First-principles data

According to r2SCAN+U, Ce1 Fr2 I6 Li1 [Fm-3m] has a ΔE to next VB (same spin) of 0.42 eV and an absolute VBM↑–VBM↓ separation of 0.43 eV. According to r²SCAN, Ba2 Cu1 Mo1 O6 [C2/m] has a ΔE to next VB (same spin) of 0.42 eV. According to r2SCAN+U+rVV10, monoclinic CoC2O4·2H2O has a ΔE to next VB (same spin) of 0.00 eV. According to r2SCAN+U, MnP3O9 (manganese(III) metaphosphate) [P-1] has a ΔE to next VB (same spin) of 0.06 eV. According to r2SCAN+rVV10, CsCmS2 [R-3m] has a ΔE to next VB (same spin) of 0.04 eV. At the r2SCAN+U level, Mg1 Mn2 O8 V2 [Amm2] shows a ΔE to next VB (same spin) of 0.00 eV. According to r²SCAN, Ba4Ti2IrO10 [Cmce] has a ΔE to next VB (same spin) of 0.00 eV. According to r²SCAN, Cu2 O5 Y2 [C2/m] has a ΔE to next VB (same spin) of 0.04 eV. According to r2SCAN+U, Co3 Ni1 O8 [Cmc21] has a ΔE to next VB (same spin) of 0.04 eV. According to r2SCAN+U, double perovskite Sr2FeSbO6 [P21/c] has a ΔE to next VB (same spin) of 0.17 eV. According to r2SCAN+U, ilmenite-type MnGeO3 [R-3] has a ΔE to next VB (same spin) of 0.02 eV. According to r2SCAN+rVV10, As2 Rb2 V1 [Ibam] has a ΔE to next VB (same spin) of 0.10 eV. At the r2SCAN+U level, AgCoPO4 [P-1] shows a ΔE to next VB (same spin) of 0.05 eV. According to r²SCAN, K2Fe2CrSe4 [C2/m] has a ΔE to next VB (same spin) of 0.07 eV. According to r²SCAN, Cs2 Cu2 F7 [C2/m] has a ΔE to next VB (same spin) of 0.00 eV. At the r2SCAN+U level, Ge1 Mn1 O4 [I41md] shows a ΔE to next VB (same spin) of 0.36 eV. At the r²SCAN level, LiCmTiO4 [P4/nmm] shows a ΔE to next VB (same spin) of 0.24 eV. At the r2SCAN+rVV10 level, Br6 Na1 Rb2 Yb1 [Fm-3m] shows a ΔE to next VB (same spin) of 0.00 eV. According to r2SCAN+rVV10, Br5 Cl1 K2 Re1 [I4mm] has a ΔE to next VB (same spin) of 0.20 eV. According to r2SCAN+U, Au2 Fe1 In1 O6 [C2/c] has a ΔE to next VB (same spin) of 0.00 eV. According to r2SCAN+rVV10, Bi2 Na2 Pa1 Se6 [C2/m] has a ΔE to next VB (same spin) of 1.38 eV and an absolute VBM↑–VBM↓ separation of 1.38 eV. At the r2SCAN+rVV10 level, K6MnTe4 [P63mc] shows a ΔE to next VB (same spin) of 0.06 eV. At the r2SCAN+U+rVV10 level, Cl8 Co2 Cs1 In1 [R-3] shows a ΔE to next VB (same spin) of 0.00 eV. At the r2SCAN+U level, F4 Mg1 Ni1 [Cmmm] shows a ΔE to next VB (same spin) of 0.13 eV. At the r²SCAN level, Ba1 Ir1 O5 Sr2 [Immm] shows a ΔE to next VB (same spin) of 0.02 eV. According to r2SCAN+U+rVV10, Cl8 Li2 Mn1 Np1 [P2/m] has a ΔE to next VB (same spin) of 0.16 eV. According to r2SCAN+U, Cr1 F6 Ti1 [I4/mmm] has a ΔE to next VB (same spin) of 1.20 eV. According to r2SCAN+U, Ca1 O8 P2 V1 [C2/m] has a ΔE to next VB (same spin) of 0.34 eV. At the r2SCAN+U+rVV10 level, Al2 Br4 I4 Ti1 [C2/m] shows a ΔE to next VB (same spin) of 0.08 eV. According to r²SCAN, Gd1 N3 W1 [P21/m] has a ΔE to next VB (same spin) of 0.00 eV. According to r2SCAN+U+rVV10, Cl6 Fe2 Rb1 [C2] has a ΔE to next VB (same spin) of 0.00 eV. According to r²SCAN, MgAlVS4 [Imma] has a ΔE to next VB (same spin) of 0.00 eV.